Computed values

Compound & Symmetry & System & Theory & Remark & Result \\
\hline
K2Ho2PaS6 & C2/m, No. 12 & - & r²SCAN+rVV10 & - & electron DOS effective mass 1.7 m_e; effective DOS N_c (T = 300 K) 5.4e+19 cm⁻³; energy separation to the next conduction band of the same spin 0.06 eV; energy of the opposite-spin conduction band minimum above the CBM 0.11 eV; hole effective mass 48 m_e; hole density-of-states effective mass 11 m_e \\
molybdenite (moly disulfide) & P63/mmc, No. 194 & complex of carbon substituting for sulfur and tungsten substituting for molybdenum & HSE & - & E(−/0) - E_VBM 0.64 eV; E_CBM - E(−/0) 0.80 eV \\
SrHg(110)/In2O3(110) interface & - & - & r²SCAN+rVV10 & - & minimum distance across the interface d_min 2.27 Å; interfacial dipole -1.34 eV \\
Zn4Sb2IBr & I-4 & on the lattice of Zn4As2IBr & HSE & - & calculated smallest valence-to-conduction band gap at the same k-point 2.102 eV \\
half-Heusler yttrium palladium bismuthide & - & self-trapped electron polaron & r²SCAN & no self-trapped carrier was found & polaron binding energy 0.00 eV \\
YIrB & P-6m2, No. 187 & - & r²SCAN & - & Bader partial charge averaged over Y sites 1.76 e; Bader partial charge averaged over Ir sites -1.63 e; Bader partial charge averaged over B sites -0.13 e \\
RuBrCl5 & C2/c, No. 15 & - & r²SCAN+rVV10 & - & ΔE_hull 17 meV/atom; E_coh 2.69 eV per atom; ρ_calc 3.35 g/cm^3 \\
RbI2Br & Cm, No. 8 & - & r²SCAN+rVV10 & - & energy separation between the two highest valence bands 0.20 eV \\
YRuCo2Ga4 & R-3m, No. 166 & zinc substituting for gallium (13-fold site), 1 in every 16 substituted & PET-OMAD-S (machine-learned potential) & - & substitution energy E_sub 0.58 eV \\
BaTiV2O8 & P-3m1, No. 164 & - & CHGNet 0.3.0 (machine-learned potential) & - & lowest zone-center optical phonon frequency (negative if imaginary) -30.90 cm-1 \\
CaFe2O(BO3)2 & R32, No. 155 & (10-11)-oriented surface, top layer a half-occupied layer of CaO2, then OB, Fe, O, O, O, Fe, OB and CaO2, from the bulk band edges & r²SCAN+U & - & surface electron affinity 2.58 eV \\
Y3AlN2 & P63/mmc, No. 194 & - & r²SCAN & - & abs. cross section per particle volume (small sphere in water, 400–700 nm) 27 μm²/μm³; abs. cross section per particle volume (small sphere in water, 700–1350 nm) 8.4 μm²/μm³ \\